Computed values

Within r2SCAN+D3(BJ)-ATM, H3NaO2 [Pbca, orthorhombic] is found to have a volume of the unit cell (Z = 8) of 410.6 Å³.

C7H8O2Te [P-1, triclinic] was studied in rVV10, where its conventional cell volume (Z = 2) equals 380.6 Å³.

LiS2Sb [P4/mmm, tetragonal] was studied in PBE, where its unit cell volume equals 80.72 Å³ and its number of formula units Z equals 1.

CdMgSSe [R3m, rhombohedral] was studied in PBEsol, where its conventional cell volume (hexagonal axes) equals 304.0 Å³ and its number of formula units Z equals 3.

Within r2SCAN, ZnCo3S4 [P3m1] is found to have a unit cell volume of 148.1 Å³, a number of atoms in the cell of 8 and a volume per atom of 18.51 Å³.

Cu2In2STe3 [C2, monoclinic] was studied in PBEsol, where its unit-cell volume (16 atoms) equals 434.2 Å³.

N6Sc2Th3 [R-3c, rhombohedral] was studied in HSEsol, where its cell volume (hexagonal axes) equals 921.4 Å³ and its number of atoms in the cell equals 66.

Ca4GeS4Se [Pmn21, orthorhombic] was studied in r2SCAN, where its unit cell volume equals 463.8 Å³, its number of atoms in the cell equals 20 and its volume per atom equals 23.19 Å³.

Within HSE06, SiTiZr [I4/mmm, tetragonal] is found to have a unit cell volume of 208.9 Å³ and a number of formula units Z of 4.

Within PBE, Al2Ti [Fm-3m, cubic] is found to have a conventional cell volume (12 atoms) of 239.5 Å³.

BeZnTeS [Cm] was studied in PBEsol, where its unit cell volume (Z = 4) equals 324.8 Å³.

Within PBEsol, HfZr2TiO8 [Cmm2] is found to have a cell volume V of 288.9 Å³ and a number of atoms in the cell of 24.

Within r2SCAN, La3Pb [Pm-3m, cubic] is found to have a unit cell volume (Z = 1) of 131.6 Å³ and a volume per atom of 32.89 Å³.

Within SevenNet-l3i5 (machine-learned potential), La2ZnTiO6 [Fm-3m] is found to have a unit cell volume (Z = 4) of 497.7 Å³ and a volume per atom of 12.44 Å³.

Within PBEsol, Ge4Pt2Rh [C2/m, monoclinic] is found to have a unit cell volume of 231.4 Å³ and a number of atoms in the cell of 14.

Within r2SCAN, NSi3V5 [P63/mcm, hexagonal] is found to have a volume of the conventional unit cell (18 atoms) of 212.2 Å³.

As3Ga2In2P [Cmm2, orthorhombic] was studied in HSE06, where its cell volume V (16 atoms) equals 398.3 Å³.

SeTe4Zn5 [P3m1, trigonal] was studied in r2SCAN+rVV10, where its unit cell volume equals 539.6 Å³ and its number of formula units Z equals 2.

Within PBEsol, Gd2PSe [R-3m, rhombohedral] is found to have a conventional cell volume (hexagonal axes, Z = 3) of 279.1 Å³ and a volume per atom of 23.26 Å³.

Within r2SCAN, NiPd3Zn [C2/m] is found to have a unit cell volume (20 atoms) of 275.8 Å³.

Within r2SCAN, Ti8PdSi2Sb4 [I-42m] is found to have a volume of the conventional unit cell of 531.0 Å³, a number of formula units Z of 2 and a volume per atom of 17.70 Å³.

Ca8NbO38Ta11 [P2, monoclinic] was studied in r2SCANh, where its cell volume equals 790.0 Å³ and its number of atoms in the cell equals 58.

Within r2SCAN+rVV10, La3As2Se [Immm] is found to have a cell volume of 347.5 Å³, a number of formula units Z of 2 and a volume per atom of 28.96 Å³.

Within r2SCAN, pyrite-type nickel diselenide [Pa-3, cubic] is found to have a volume of the unit cell of 219.7 Å³, a number of formula units Z of 4 and a volume per atom of 18.31 Å³.